NaGd2TaO6 [P21/c] by DFT (r2SCAN) => net magnetic moment μ 0.00 μ_B/atom